{"formula": "tetragonal LaBiCu2O2Se2", "sg": "#99", "case": "Vac_La, growth conditions most conducive to defect formation", "xc": "r2SCAN with HSE06 band edges", "formation energy in the 0 charge state with the Fermi level at the valence band maximum [eV]": 2.58, "formation energy in the -1 charge state with the Fermi level at the valence band maximum [eV]": 2.59, "formation energy in the -2 charge state with the Fermi level at the valence band maximum [eV]": 2.63, "formation energy in the -3 charge state with the Fermi level at the valence band maximum [eV]": 2.72}
{"formula": "hexagonal intermetallic MnBe2(10-10)", "sg": "#194", "xc": "r2SCAN", "surface energy per unit area [J m⁻²]": 2.71}
{"formula": "tetragonal intermetallic ZrIr4Zn2Ga", "sg": "#123", "xc": "r2SCAN", "ε2^inter(3 eV)": 17, "ε2^inter(5 eV)": 10}
{"formula": "tetragonal LaCr2Si2C", "sg": "#123", "case": "[001] axis strained uniaxially by -1%", "xc": "PBEsol", "lowest zone-centre optic mode frequency (negative when imaginary) [cm-1]": 165.8}
{"formula": "monoclinic TiOF (titanium(III) oxyfluoride)", "sg": "#10", "xc": "r2SCAN+U", "mean Bader basin volume V_Bader of Ti [Å3]": 7.9, "mean Bader basin volume V_Bader of O [Å3]": 12.8, "mean Bader basin volume V_Bader of F [Å3]": 12.7}
{"formula": "tetragonal ordered Ba0.0625Sr0.1875Ca0.75", "sg": "#123", "xc": "r2SCAN", "cohesive energy [eV per atom]": 2.00, "mass density [g cm⁻³]": 1.95}
{"formula": "La6SbAs3S2", "sg": "C2/m", "xc": "r2SCAN+rVV10", "ρλ along the worst axis [×10⁻¹⁶ Ω m²]": 29.4}
{"formula": "orthorhombic HgBe3STe3", "sg": "#38", "xc": "r2SCAN", "maximum zone-centre vibrational frequency of the computational cell [cm-1]": 524.9}
{"formula": "Na3Ca3InP4", "sg": "P63mc", "case": "at 300 K", "xc": "r2SCAN", "50% thermal conductivity accumulation frequency at 100 nm grain size [cm-1]": 42, "90% thermal conductivity accumulation frequency at 100 nm grain size [cm-1]": 194}
{"formula": "trigonal intermetallic SrYPd2Ga2", "sg": "#164", "xc": "r2SCAN", "compression modulus [GPa]": 70}
{"formula": "triclinic lithium lead cerium chloride Li2PbCeCl8", "sg": "#2", "xc": "r2SCAN+rVV10", "energy above hull (E_hull) [meV per atom]": 61, "cohesive energy [eV per atom]": 3.74, "mass density [g cm⁻³]": 3.31, "formation energy E_f calculated with spin–orbit coupling (SOC) [eV per atom]": -1.946}
{"formula": "Cs2PaF7", "sg": "C2/c", "case": "(001) surface, 7.0 Å film", "xc": "r2SCAN", "theoretical VBM–CBM gap [eV]": 4.85}
{"formula": "monoclinic barium gold silicide BaAu3Si2", "sg": "#12", "xc": "r2SCAN", "ε2^inter(3 eV)": 12, "ε2^inter(5 eV)": 6.2}
{"formula": "Ca2Au2Sn", "sg": "P4/mbm", "case": "119Sn Mössbauer spectrum", "xc": "r2SCAN", "Sn Mössbauer isomer shift with respect to CaSnO3 or SnO2 [mm/s]": 2.16, "tin quadrupole splitting Δ [mm/s]": -0.44, "EFG tensor eigenvalue Vzz for Sn [×10²¹ V/m²]": 5.33, "tin electric field gradient (EFG) asymmetry parameter": 0.00}
{"formula": "CaRhPtSi2", "sg": "I-4m2", "xc": "r2SCAN", "DOS at the Fermi level (SOC included) [per eV per atom]": 0.44, "E_coh (SOC) [eV per atom]": 5.36}
{"formula": "monoclinic intermetallic Sc2PtAu6", "sg": "#12", "xc": "r2SCAN", "number of electrons in occupied 3d states per Sc atom": 1.9, "EF-referenced center of mass of the occupied Sc 3d partial DOS [eV]": -3.13, "number of electrons in occupied 5d states per Pt atom": 9.1, "EF-referenced center of mass of the occupied Pt 5d partial DOS [eV]": -3.49, "number of electrons in occupied 5d states per Au atom": 9.7, "EF-referenced center of mass of the occupied Au 5d partial DOS [eV]": -4.82}